Simulation summary

Within HSE06 hybrid DFT, Rb3Sr2CeO6 (No. 12) is found to have a calculated least direct gap of 0.45 eV. Within r2SCAN meta-GGA, Cu2MoO5 (C2/m) is found to have an elongation of the equilibrium shape of 1, a flatness of the equilibrium shape of 2.28, a share of the equilibrium shape on its main form of face of 41 %, a mean surface energy of the equilibrium shape of 0.44 J/m², a formation energy of a 5 nm particle of -1.345 eV per atom and a sphericity of the equilibrium shape of 0.81. The (111) surface of Tl3NbSe4 (I-43m) (ending in Se over Se, from the bulk band edges) was studied in HSE06 hybrid DFT, where its surface ionization energy equals 6.29 eV. Rb2In7Bi (P-4m2) was studied in r2SCAN meta-GGA, where its states at Fermi level with spin-orbit coupling equals 0.41 per eV per atom.